Sr16Fe16O43 in P-1 | r²SCAN+U | energy above the hull (EAH) 41 meV atom⁻¹ | Fermi-level density of states 0.02 per eV per atom | band value of the electronic specific heat coefficient 3.8 mJ/(mol K²) | density 5.26 g/cc
In₃PmTe₆Y₂ in C2/m | r²SCAN+rVV10 (remark: 4f levels left out) | energy above the hull (EAH) 26 meV atom⁻¹ | Fermi-level density of states 0.016 per eV per atom | band value of the electronic specific heat coefficient 0.5 mJ/(mol K²) | density 5.89 g/cc | formation energy per atom including spin-orbit coupling -1.133 eV per atom
Al₂CuNTi₃ in Fd-3m | r²SCAN | energy above the hull (EAH) 0.0 meV atom⁻¹ | E_coh 5.20 eV per atom | Fermi-level density of states 0.65 per eV per atom | band value of the electronic specific heat coefficient 10.64 mJ/(mol K²) | density 4.92 g/cc
AgKPb₂ in Cmcm | r²SCAN | energy above the hull (EAH) 32 meV atom⁻¹ | E_coh 2.52 eV per atom | Fermi-level density of states 0.24 per eV per atom | band value of the electronic specific heat coefficient 2.24 mJ/(mol K²) | density 7.67 g/cc | formation energy per atom including spin-orbit coupling -0.195 eV per atom
PbPdYb in P-62m | r²SCAN | energy above the hull (EAH) 0.0 meV atom⁻¹ | E_coh 3.72 eV per atom | Fermi-level density of states 1.00 per eV per atom | band value of the electronic specific heat coefficient 7.08 mJ/(mol K²) | density 11.88 g/cc | formation energy per atom including spin-orbit coupling -0.753 eV per atom
TaVMoFe in F-43m | r²SCAN | energy above the hull (EAH) 131 meV atom⁻¹ | E_coh 5.77 eV per atom | Fermi-level density of states 0.57 per eV per atom | band value of the electronic specific heat coefficient 5.36 mJ/(mol K²) | density 10.9 g/cc | formation energy per atom including spin-orbit coupling -0.039 eV per atom
GeIn₅Mg₆ in P2/m | r²SCAN | energy above the hull (EAH) 72 meV atom⁻¹ | E_coh 2.29 eV per atom | Fermi-level density of states 0.35 per eV per atom | band value of the electronic specific heat coefficient 9.8 mJ/(mol K²) | density 4.97 g/cc
Al₃Ti₄ in P6/mmm | r²SCAN | energy above the hull (EAH) 5 meV atom⁻¹ | E_coh 4.61 eV per atom | Fermi-level density of states 0.51 per eV per atom | band value of the electronic specific heat coefficient 8.40 mJ/(mol K²) | density 4.00 g/cc
IrNi₃ in Imm2 | r²SCAN | energy above the hull (EAH) 48 meV atom⁻¹ | E_coh 5.23 eV per atom | Fermi-level density of states 1.31 per eV per atom | band value of the electronic specific heat coefficient 12.32 mJ/(mol K²) | density 13.13 g/cc | formation energy per atom including spin-orbit coupling 0.028 eV per atom
Ge₂NbTiY₂ in P-4m2 | r²SCAN | energy above the hull (EAH) 12 meV atom⁻¹ | E_coh 5.29 eV per atom | Fermi-level density of states 0.49 per eV per atom | band value of the electronic specific heat coefficient 6.90 mJ/(mol K²) | density 6.10 g/cc
P₂Ru₂Sr in I4/mmm | r²SCAN | energy above the hull (EAH) 0.0 meV atom⁻¹ | E_coh 5.28 eV per atom | Fermi-level density of states 0.31 per eV per atom | band value of the electronic specific heat coefficient 3.65 mJ/(mol K²) | density 6.35 g/cc
NiV in P4/mmm | r²SCAN | energy above the hull (EAH) 22 meV atom⁻¹ | E_coh 4.84 eV per atom | Fermi-level density of states 0.86 per eV per atom | band value of the electronic specific heat coefficient 4.08 mJ/(mol K²) | density 7.86 g/cc
Y4RuSe3 in Cmmm | r²SCAN | energy above the hull (EAH) 43 meV atom⁻¹ | E_coh 5.38 eV per atom | Fermi-level density of states 0.53 per eV per atom | band value of the electronic specific heat coefficient 10.00 mJ/(mol K²) | density 5.89 g/cc
TaRhAl2 in P4/mmm | r²SCAN | energy above the hull (EAH) 39 meV atom⁻¹ | E_coh 5.87 eV per atom | Fermi-level density of states 0.30 per eV per atom | band value of the electronic specific heat coefficient 2.80 mJ/(mol K²) | density 9.45 g/cc | formation energy per atom including spin-orbit coupling -0.720 eV per atom
B₄CaW in Pbam | r²SCAN | energy above the hull (EAH) 49 meV atom⁻¹ | E_coh 6.18 eV per atom | Fermi-level density of states 0.08 per eV per atom | band value of the electronic specific heat coefficient 1.14 mJ/(mol K²) | density 7.02 g/cc | formation energy per atom including spin-orbit coupling -0.368 eV per atom
CuPd₉Sc₂ in P4/mmm | r²SCAN | energy above the hull (EAH) 26 meV atom⁻¹ | E_coh 4.66 eV per atom | Fermi-level density of states 0.96 per eV per atom | band value of the electronic specific heat coefficient 27.1 mJ/(mol K²) | density 10.12 g/cc
Cs₂KTe₃ in Cmcm | r²SCAN+rVV10 | energy above the hull (EAH) 79 meV atom⁻¹ | E_coh 2.66 eV per atom | Fermi-level density of states 0.31 per eV per atom | band value of the electronic specific heat coefficient 4.44 mJ/(mol K²) | density 4.01 g/cc | formation energy per atom including spin-orbit coupling -0.992 eV per atom
Au₃Ba₂GaGe₄ in P-4m2 | r²SCAN | energy above the hull (EAH) 16 meV atom⁻¹ | E_coh 3.79 eV per atom | Fermi-level density of states 0.39 per eV per atom | band value of the electronic specific heat coefficient 9.3 mJ/(mol K²) | density 8.97 g/cc | formation energy per atom including spin-orbit coupling -0.537 eV per atom
AuCoMn₂ in P4/mmm | r²SCAN | energy above the hull (EAH) 14 meV atom⁻¹ | E_coh 3.91 eV per atom | Fermi-level density of states 0.31 per eV per atom | band value of the electronic specific heat coefficient 2.92 mJ/(mol K²) | density 10.66 g/cc | formation energy per atom including spin-orbit coupling -0.269 eV per atom
LaIrGeN in P4/nmm | r²SCAN | energy above the hull (EAH) 0.0 meV atom⁻¹ | E_coh 5.97 eV per atom | Fermi-level density of states 0.27 per eV per atom | band value of the electronic specific heat coefficient 2.56 mJ/(mol K²) | density 9.92 g/cc | formation energy per atom including spin-orbit coupling -1.025 eV per atom
Ag3PdF8 in R-3m | r²SCAN | energy above the hull (EAH) 0.0 meV atom⁻¹ | E_coh 3.06 eV per atom | Fermi-level density of states 0.37 per eV per atom | band value of the electronic specific heat coefficient 10.3 mJ/(mol K²) | density 5.88 g/cc
I₈NpTl₃ in C222 | r²SCAN+U | energy above the hull (EAH) 70 meV atom⁻¹ | Fermi-level density of states 0.34 per eV per atom | band value of the electronic specific heat coefficient 9.7 mJ/(mol K²) | density 5.44 g/cc | DOS at EF with SOC 0.35 per eV per atom
CRuSc₂Sn in P4/mmm | r²SCAN | energy above the hull (EAH) 99 meV atom⁻¹ | E_coh 5.63 eV per atom | Fermi-level density of states 0.51 per eV per atom | band value of the electronic specific heat coefficient 5.95 mJ/(mol K²) | density 6.43 g/cc | formation energy per atom including spin-orbit coupling -0.585 eV per atom
Mg2HfRh5B2 in P4/mbm | r²SCAN | energy above the hull (EAH) 65 meV atom⁻¹ | E_coh 5.61 eV per atom | Fermi-level density of states 0.23 per eV per atom | band value of the electronic specific heat coefficient 5.5 mJ/(mol K²) | density 9.33 g/cc | formation energy per atom including spin-orbit coupling -0.673 eV per atom
Au₂ZnZr in Pmmn | r²SCAN | energy above the hull (EAH) 0.0 meV atom⁻¹ | E_coh 4.01 eV per atom | Fermi-level density of states 0.38 per eV per atom | band value of the electronic specific heat coefficient 3.56 mJ/(mol K²) | density 12.87 g/cc | formation energy per atom including spin-orbit coupling -0.531 eV per atom
Al₃PtSc₂ in R-3m | r²SCAN | energy above the hull (EAH) 18 meV atom⁻¹ | E_coh 4.96 eV per atom | Fermi-level density of states 0.66 per eV per atom | band value of the electronic specific heat coefficient 9.30 mJ/(mol K²) | density 5.86 g/cc | formation energy per atom including spin-orbit coupling -0.872 eV per atom
Cu₉Ga₂Sc in R-3m | r²SCAN | energy above the hull (EAH) 108 meV atom⁻¹ | E_coh 3.80 eV per atom | Fermi-level density of states 0.46 per eV per atom | band value of the electronic specific heat coefficient 13.0 mJ/(mol K²) | density 7.88 g/cc
Dy₂Ge₂Mg in P4/mbm | r²SCAN | energy above the hull (EAH) 0.0 meV atom⁻¹ | Fermi-level density of states 0.26 per eV per atom | band value of the electronic specific heat coefficient 3.00 mJ/(mol K²) | density 7.42 g/cc
AuLa₆Zn₅ in Immm | r²SCAN | energy above the hull (EAH) 12 meV atom⁻¹ | E_coh 3.28 eV per atom | Fermi-level density of states 0.96 per eV per atom | band value of the electronic specific heat coefficient 27.0 mJ/(mol K²) | density 7.07 g/cc | formation energy per atom including spin-orbit coupling -0.416 eV per atom
AlPd₃Ti₂ in Cmmm | r²SCAN | energy above the hull (EAH) 26 meV atom⁻¹ | E_coh 4.88 eV per atom | Fermi-level density of states 0.70 per eV per atom | band value of the electronic specific heat coefficient 9.84 mJ/(mol K²) | density 8.08 g/cc
Mg6InBi in P4/mmm | r²SCAN | energy above the hull (EAH) 39 meV atom⁻¹ | E_coh 1.99 eV per atom | Fermi-level density of states 0.38 per eV per atom | band value of the electronic specific heat coefficient 7.20 mJ/(mol K²) | density 4.24 g/cc | formation energy per atom including spin-orbit coupling -0.107 eV per atom
GaAl in I41/amd | r²SCAN | energy above the hull (EAH) 95 meV atom⁻¹ | E_coh 3.12 eV per atom | Fermi-level density of states 0.37 per eV per atom | band value of the electronic specific heat coefficient 1.72 mJ/(mol K²) | density 4.85 g/cc